First-principles data

With r²SCAN, we obtain for Li4DyY3S8 (R-3m) a formation energy relative to the convex hull of 0.0 meV/atom and a calculated density of 3.63 g/cm³.

Calculations on LaY3Ru (P-1) with r²SCAN yield a formation energy relative to the convex hull of 60 meV/atom, an E_coh of 4.69 eV/atom and a calculated density of 5.44 g/cm³.

Calculations on La5InS8 (I-4) with r²SCAN yield a formation energy relative to the convex hull of 38 meV/atom, an E_coh of 5.52 eV/atom and a calculated density of 5.16 g/cm³.

Calculations on Ba3Y2UO9 (P-3m1) with r²SCAN yield a formation energy relative to the convex hull of 3 meV/atom, an E_coh of 6.51 eV/atom, a calculated density of 6.46 g/cm³ and a ΔEf with SOC of -3.501 eV/atom.

Calculations on NaCa2PuS4 (P2/m) with r²SCAN yield a formation energy relative to the convex hull of 32 meV/atom, an E_coh of 4.71 eV/atom, a calculated density of 4.24 g/cm³ and a ΔEf with SOC of -2.158 eV/atom.

Calculations on InGa2AlSe6 (C2/c) with r²SCAN+rVV10 yield a formation energy relative to the convex hull of 68 meV/atom, an E_coh of 3.57 eV/atom and a calculated density of 5.31 g/cm³.

With r²SCAN+U, we obtain for Ag2MnF8 (P-3m1) a formation energy relative to the convex hull of 76 meV/atom and a calculated density of 4.75 g/cm³.

With r²SCAN+rVV10, we obtain for Ba4PoSe3 (Pmmm) a formation energy relative to the convex hull of 32 meV/atom, an E_coh of 4.66 eV/atom, a calculated density of 5.37 g/cm³ and a ΔEf with SOC of -2.205 eV/atom.

Calculations on C14H26N2O12Zn (P-1) with r²SCAN+rVV10 yield a formation energy relative to the convex hull of 115 meV/atom, an E_coh of 4.52 eV/atom and a calculated density of 1.68 g/cm³.

With r²SCAN+U+rVV10, we obtain for Li4MoBr6F (F-43m) a formation energy relative to the convex hull of 73 meV/atom and a calculated density of 3.34 g/cm³.

Calculations on Li2PdNpO6 (R3) with r²SCAN yield a formation energy relative to the convex hull of 53 meV/atom, an E_coh of 4.90 eV/atom, a calculated density of 6.92 g/cm³ and a ΔEf with SOC of -2.064 eV/atom.

Calculations on Sr2P2TeO9 (P-1) with r²SCAN yield a formation energy relative to the convex hull of 0.0 meV/atom, an E_coh of 5.33 eV/atom, a calculated density of 4.35 g/cm³ and a ΔEf with SOC of -2.598 eV/atom.

Calculations on Ni2In-type strontium fluoride with r²SCAN yield a formation energy relative to the convex hull of 139 meV/atom, an E_coh of 5.29 eV/atom and a calculated density of 4.97 g/cm³. In experiments on SrF2 (fluorite, Fm-3m), the cohesive energy is 5.29 eV per atom and the density is 4.24 g/cm³.

Calculations on Nd2Fe2O3Se2 (I4/mmm) with r²SCAN (remark: 4f levels left out) yield a formation energy relative to the convex hull of 47 meV/atom, a calculated density of 6.65 g/cm³ and a net magnetic moment excluding 4f moments of 0.00 μB per formula unit.

Calculations on Cu2ZnF8 (P4/mcc) with r²SCAN yield a formation energy relative to the convex hull of 125 meV/atom, an E_coh of 3.27 eV/atom and a calculated density of 4.42 g/cm³.

With r²SCAN, we obtain for K3Na4Si3(BF4)F18 (Imm2) a formation energy relative to the convex hull of 0.0 meV/atom, an E_coh of 4.75 eV/atom and a calculated density of 2.81 g/cm³.

With r²SCAN, we obtain for CsNiHfS3 (P-1) a formation energy relative to the convex hull of 0.0 meV/atom, an E_coh of 4.88 eV/atom, a calculated density of 5.29 g/cm³ and a ΔEf with SOC of -1.453 eV/atom.

With r²SCAN+U, we obtain for Li3NiMn3O8 (P-1) a formation energy relative to the convex hull of 41 meV/atom and a calculated density of 4.40 g/cm³.

With r²SCAN+rVV10, we obtain for NH4SbF6 (C2/c) a formation energy relative to the convex hull of 0.0 meV/atom, an E_coh of 3.68 eV/atom, a calculated density of 3.46 g/cm³ and a ΔEf with SOC of -1.822 eV/atom.

Calculations on Y3AlS6 (Cmc2_1) with r²SCAN yield a formation energy relative to the convex hull of 0.0 meV/atom, an E_coh of 5.50 eV/atom and a calculated density of 3.53 g/cm³.

With r²SCAN, we obtain for Sr3Ca13 (Amm2) a formation energy relative to the convex hull of 0.0 meV/atom, an E_coh of 2.04 eV/atom and a calculated density of 1.79 g/cm³.

Calculations on bismuth niobate (BiNbO4) (C2/c) with r²SCAN yield a formation energy relative to the convex hull of 138 meV/atom, an E_coh of 5.51 eV/atom, a calculated density of 6.53 g/cm³ and a ΔEf with SOC of -2.078 eV/atom. In experiments on BiNbO4 (phase not stated), the density is 7.297 g/cm³ (from XRD lattice parameters).

Calculations on CsLiSeO4 (P31c) with r²SCAN yield a formation energy relative to the convex hull of 0.0 meV/atom, an E_coh of 3.87 eV/atom and a calculated density of 3.74 g/cm³.

With r²SCAN+rVV10, we obtain for SbS2 (P21) a formation energy relative to the convex hull of 21 meV/atom, an E_coh of 3.23 eV/atom, a calculated density of 4.28 g/cm³ and a ΔEf with SOC of -0.237 eV/atom.